Computed values

## C6H6Te6 (space group P2_1/c)
r2SCAN+SOC results
theoretical band gap: 1.98 eV

## CuPt-ordered Ga0.5Al0.5As (space group R3m)
HSE06 with spin-orbit coupling results
theoretical band gap: 1.66 eV

## Rb2PdI6 (space group I4/m)
BLYP results
theoretical band gap: 0.27 eV

## Li4Mn3VS8 (space group R-3m)
HSE06 results
theoretical band gap: 0.00 eV

## Rb2Pu2Br7 (space group Cmmm)
HSE06 results
theoretical band gap: 0.00 eV

## Rb3CuS2 (space group R-3c)
HSE06 results
theoretical band gap: 3.12 eV

## Pt2Sn3 (space group R-3c)
r2SCAN results
theoretical band gap: 0.00 eV

## Sr9Bi2Te6 (space group Cmcm)
HSE06 results
theoretical band gap: 1.44 eV

## RbCuF6 (space group R-3)
r2SCAN0 results
theoretical band gap: 3.72 eV

## Hf3SnO8 (space group P2/c)
HSE06 results
theoretical band gap: 5.83 eV

## Zn3Se2S (space group Cc)
GW (G₀W₀@r2SCAN) results
theoretical band gap: 2.94 eV

## NbSnS2Se2 (space group P-6m2), under 1.5 GPa
HSE06+D3(BJ) results
theoretical band gap: 0.00 eV